{"compound": "UBr₂Cl", "space_group": "Cmcm", "method": "r2SCAN+rVV10", "band centre from the valence band top (filled shells, Cl 3p) [eV]": -4.79}